First-principles data

formula	space group	method	remark	result
La$_{3}$GaO	P4/mmm	r2SCAN meta-GGA	-	quadrupole coupling size (O) 1.31 MHz; highest NQR line (O) 0.392 MHz
Nb$_{2}$Ru$_{3}$Zn	Cmmm	r2SCAN meta-GGA	-	field gradient Vzz (Nb) 1.94 ×10²¹ V/m²; field gradient's asymmetry (Nb) 0.66; quadrupole coupling size (Nb) 15.0 MHz; highest NQR line (Nb) 2.40 MHz; field gradient Vzz (Zn) -1.74 ×10²¹ V/m²; field gradient's asymmetry (Zn) 0.81
Ag2HgSnTe2Se2	Fmm2	r²SCAN+SOC	The undoped crystal's own electrons and holes change the coefficient by 10 μV/K or more up to 10¹⁹ per cm³ at 300 K, up to 10²⁰ at 600 K and up to 10²⁰ at 900 K, and the second set's often at heavier doping and lower temperature too. Those values, of which some even have their sign reversed, hang on the overlap, and on giving electrons and holes the same relaxation time. r2SCAN can close a real gap. HSE06 gives these bands a gap of 0.12 eV	undoped carriers of each sign (300 K) 4.6e+18 per cm³; undoped carriers of each sign (600 K) 1.7e+19 per cm³; undoped carriers of each sign (900 K) 4.1e+19 per cm³
CaYBi	I4/mmm	r²SCAN+rVV10	-	absorption of a small sphere in water (400 to 700 nm) 9.5 μm²/μm³; absorption of a small sphere in water (700 to 1350 nm) 7.2 μm²/μm³